Simulation summary

At the optB86b-vdW level, Sr2SF2 [P-3m1] shows a net moment per formula unit of 0.00 μB.
At the r2SCAN meta-GGA level, RbYSe2 [P6_3/mmc, #194] shows a total spin moment per formula unit of 0.00 μB.